Simulation summary

With r2SCAN+rVV10, we obtain for copper antimonide (CuSb) (P6_3/mmc, #194) a density of 8.10 g/cm³, an energy above competing phases of 31 meV/atom, a cohesive energy of 3.43 eV/atom and a states at Fermi level of 0.44 per eV per atom.